Computed values

B2 TiCo [Pm-3m] by PBE → unit-cell volume 26.60 Å³, number of atoms in the cell 2
Hf3Ga3AlTl5 [F222] by SevenNet-0 (machine-learned potential) → unit-cell volume (48 atoms) 1034 Å³, volume per atom 21.54 Å³
1T-PdS2 by SCAN+rVV10 → unit-cell volume 53.14 Å³, number of formula units Z 1
Ba2HFCl2 [P-4m2] by TPSS → unit-cell volume 139.7 Å³, number of formula units Z 1
rocksaline MgWN2 by OFR2 → unit-cell volume 77.36 Å³, number of formula units Z 2
BaLi2O2 [I4_1/amd] by PBEsol → unit-cell volume 312.2 Å³, number of atoms in the cell 20
Mg2NiGaO6 [R3] by MACE-MPA-0 (machine-learned potential) → unit-cell volume (hexagonal axes) 299.9 Å³, number of formula units Z 3, volume per atom 9.996 Å³
HfCuNiAl [F-43m] by PBEsol → unit-cell volume (Z = 4) 224.3 Å³
ScTi2N3 [P-3m1] by HISS+SOC → unit-cell volume (6 atoms) 58.77 Å³
Zn3P2 [Pn-3m] by AM05 → unit-cell volume 177.5 Å³, number of formula units Z 2, volume per atom 17.75 Å³
La3TiAl2O9 [P4/mmm] by SevenNet-l3i5 (machine-learned potential) → unit-cell volume (15 atoms) 173.4 Å³
Ta2Pt9Ni [P4/mmm] by r2SCAN (remark: doubtful) → unit-cell volume (Z = 1) 183.0 Å³